- CuMn3KAs3 (space group P4mm, #99): DFT (r2SCAN) ρ 4.85 g/cm³, decomposition energy (negative if stable) 53 meV/atom, cohesive energy 3.33 eV per atom, D(EF) 0.28 per eV per atom
- columbite Nb2MnO6: r2SCAN+U ρ 5.26 g/cm³, decomposition energy (negative if stable) -59 meV/atom; vs expt.: density 5.28 g/cm³ (manganocolumbite)
- IrSiTe (space group Pbca, #61): DFT (r2SCAN) ρ 10.04 g/cm³, decomposition energy (negative if stable) -37 meV/atom, cohesive energy 5.24 eV per atom
- Pt2SnNbSe8 (space group P2/m, #10): r2SCAN+rVV10 ρ 7.333 g/cm³, mean NN distance 2.549 Å, cell length a 6.412 Å, lattice parameter b 3.714 Å, unit-cell edge length c 11.73 Å, angle between the a and c axes of the conventional cell 90.39 deg
- NH4Mo2F13 (space group C2): r2SCAN+rVV10 ρ 3.43 g/cm³, decomposition energy (negative if stable) 20 meV/atom, cohesive energy 4.06 eV per atom
- GaHf3C2 (space group P63/mmc, #194): DFT (r2SCAN) ρ 11.61 g/cm³, decomposition energy (negative if stable) -8 meV/atom, cohesive energy 7.15 eV per atom, D(EF) 0.20 per eV per atom
- AlSbSiO6 (space group P321): r2SCAN+rVV10 ρ 5.51 g/cm³, decomposition energy (negative if stable) 23 meV/atom, cohesive energy 5.75 eV per atom
- a-(HfO2)0.697(Ta2O5)0.124(SiO2)0.18: r2SCAN+rVV10 (remark: a learned potential made the glass) mass density 7.98 g/cm³
- Co3TaTi4 (space group P4/mmm, #123): DFT (r2SCAN) ρ 8.137 g/cm³, mean NN distance 2.595 Å, cell length a 2.994 Å, unit-cell edge length c 12.50 Å, ⟨d⟩ from the Co site to its 12 NNs 2.691 Å
- amorphous Al57Si31Ge12 oxide: r2SCAN+rVV10 (remark: a learned potential made the glass) mass density 3.030 g/cm³, Young's modulus E 110.380 GPa, mean cationic coordination number ⟨CN⟩ 4.311, mean bond distance 1.747 Å, per-atom formation energy -2.907 eV per atom
- VBiSr2O6 (space group Cmc21, #36): DFT (r2SCAN) ρ 5.33 g/cm³, decomposition energy (negative if stable) -1 meV/atom, cohesive energy 5.44 eV per atom
- titanite-type AlCaSiO4F: DFT (r2SCAN) ρ 3.44 g/cm³, decomposition energy (negative if stable) -1 meV/atom, cohesive energy 6.26 eV per atom
- a-(Ta2O5)0.418(MgO)0.426(HfO2)0.156: r2SCAN+rVV10 (remark: a learned potential made the glass) mass density 7.244 g/cm³, Young's modulus E 106.078 GPa, mean cationic coordination number ⟨CN⟩ 5.680, mean bond distance 2.012 Å, per-atom formation energy -3.113 eV per atom
- YCo5 (space group P6/mmm): DFT (r2SCAN) ρ 7.71 g/cm³, decomposition energy (negative if stable) 24 meV/atom, cohesive energy 4.70 eV per atom; vs expt.: density 7.6 g/cm³ (X-ray density)
- Li2Ge2S5 (space group Imm2, #44): r2SCAN+rVV10 ρ 2.82 g/cm³, decomposition energy (negative if stable) 20 meV/atom, cohesive energy 3.77 eV per atom
- SnFeV6 (space group Pm-3, #200): DFT (r2SCAN) ρ 7.17 g/cm³
- Zr3Nd2N3 (space group C2/m, #12): DFT (r2SCAN) ρ 7.09 g/cm³, decomposition energy (negative if stable) 107 meV/atom, D(EF) 0.46 per eV per atom
- GaZn3Mg4Ba2 (space group P-4m2, #115): DFT (r2SCAN) ρ 4.02 g/cm³
- Co64Al18P18 metallic glass: DFT (r2SCAN) (remark: a learned potential made the glass) mass density 7.047 g/cm³, average coordination number 11.995, mean bond distance 2.517 Å, per-atom formation energy -0.222 eV per atom
- GaZnAgSe3 (space group C2221, #20): r2SCAN+rVV10 ρ 5.59 g/cm³, decomposition energy (negative if stable) 13 meV/atom, cohesive energy 3.27 eV per atom
- KSrN2H3 (space group P21/m, #11): vdW-DF3-opt2 ρ 2.80 g/cm³, decomposition energy (negative if stable) 52 meV/atom
- Sn15GaCd7MoMg8As32 (space group P1, #1): r2SCAN+rVV10 ρ 5.05 g/cm³, decomposition energy (negative if stable) 42 meV/atom, cohesive energy 3.12 eV per atom
- MgCdSe2 (space group P-4m2): r2SCAN+rVV10 ρ 4.50 g/cm³, decomposition energy (negative if stable) 14 meV/atom, cohesive energy 3.22 eV per atom
- MoNa2O4 (space group Fd-3m, #227): DFT (r2SCAN) ρ 3.67 g/cm³, decomposition energy (negative if stable) -103 meV/atom, cohesive energy 4.97 eV per atom; vs expt.: density 3.6 g/cm³ (cubic, H1_1 type)